Calculated properties

Q: What does r2SCAN meta-GGA give for PtRu5Sc6 [Cmmm, no. 65]?
A: The CIE 1976 lightness is 70, the CIELAB a* is -2, the b* (CIELAB color) is 3 and the C* (CIELAB color) is 3.

Q: What does r2SCAN meta-GGA give for Sr3Pt3Si [C2/m]?
A: The d_NN(Pt–Si) is 2.38 angstrom, the first-neighbor distance r(Pt–Pt) is 2.76 angstrom and the d_NN(Sr–Pt) is 3.06 angstrom.